{"compound": "RbInH2", "space_group": "Cmcm, orthorhombic", "method": "r2SCAN meta-GGA", "net magnetic moment [μB/formula unit]": 0.00}
{"compound": "MgC2S2O6F6 (Mg(OTf)2)", "space_group": "R-3, rhombohedral", "method": "HSE06+D3", "magnetic moment per formula unit [μB]": 0.00}
{"compound": "Fe2AlB2", "space_group": "Cmmm, orthorhombic", "method": "r2SCAN meta-GGA", "net magnetic moment [μB/formula unit]": 2.99}
{"compound": "CaCr2CGe", "space_group": "Cmcm, orthorhombic", "method": "GGA-PBE", "total magnetic moment [μB per formula unit]": 0.00}
{"compound": "Heusler ScCu2Ga", "space_group": "Fm-3m, cubic", "method": "r2SCAN meta-GGA", "magnetic moment [μB/formula unit]": 0.00}
{"compound": "RhH", "space_group": "Fm-3m", "method": "r2SCAN meta-GGA", "total spin moment per formula unit [μB]": 0.7}
{"compound": "CuPdAsSe2", "space_group": "Cmc21, orthorhombic", "method": "r2SCAN meta-GGA", "net magnetic moment per f.u. [μB]": 0.00}
{"compound": "m-lithium manganese dioxide", "method": "HSE06 hybrid DFT", "remark": "not the ground state", "magnetic moment [μB per formula unit]": 4.0}
{"compound": "Zr3TlN", "space_group": "Pm-3m", "method": "r2SCAN meta-GGA", "total spin moment per formula unit [μB]": 0.00}
{"compound": "Co2AlSi", "space_group": "Fm-3m, cubic", "method": "r2SCAN meta-GGA", "total magnetic moment [μB/formula unit]": 1.23}
{"compound": "Pt5Cu", "space_group": "Cmmm, orthorhombic", "method": "r2SCAN meta-GGA", "total magnetic moment [μB/formula unit]": 0.00}
{"compound": "VPd6Ag3", "space_group": "P21/m", "method": "r2SCAN meta-GGA", "magnetic moment [μB per formula unit]": 0.00}
{"compound": "Li8GeO6", "space_group": "C2, monoclinic", "method": "HSE06 hybrid DFT", "magnetic moment [μB/formula unit]": 0.00}
{"compound": "HfCrPt6", "space_group": "P4/mmm", "method": "r²SCAN-L", "remark": "another spin order may be lower", "magnetic moment [μB per formula unit]": 3.19}
{"compound": "CoNiCu", "space_group": "P4mm, tetragonal", "method": "HSE06 hybrid DFT", "remark": "another spin order may be lower", "total magnetic moment [μB per formula unit]": 2.50}
{"compound": "CsLi2SbS4", "space_group": "I-42m", "method": "r²SCAN+rVV10", "net moment [μB/formula unit]": 0.00}
{"compound": "SrGd2O4", "space_group": "Pnma, orthorhombic", "method": "PBE+U", "net magnetic moment [μB per formula unit]": 0.00}
{"compound": "Li2WO4·H2O", "space_group": "P21", "method": "r2SCAN meta-GGA", "magnetic moment per formula unit [μB]": 0.00}
{"compound": "Ca3InSn3", "space_group": "Imm2, orthorhombic", "method": "r²SCAN+rVV10", "total magnetic moment [μB/formula unit]": 0.00}
{"compound": "BaMn4O7", "space_group": "P63/m, hexagonal", "method": "HSE06 hybrid DFT", "remark": "not the ground state", "net moment [μB/formula unit]": 16.00}
{"compound": "MnNi2Sb", "space_group": "P63/mmc, hexagonal", "method": "WC", "remark": "another spin order may be lower", "magnetic moment [μB/formula unit]": 4.12}
{"compound": "glaucochroite (CaMnSiO4)", "method": "r2SCAN meta-GGA", "total magnetic moment [μB per formula unit]": 0.00}
{"compound": "Cs2La6Ge5Se7", "space_group": "P-62m, hexagonal", "method": "r2SCAN meta-GGA", "magnetic moment [μB/formula unit]": 0.00}
{"compound": "TaOI2", "space_group": "C2/m, monoclinic", "method": "r²SCAN+rVV10", "magnetic moment [μB per formula unit]": 0.00}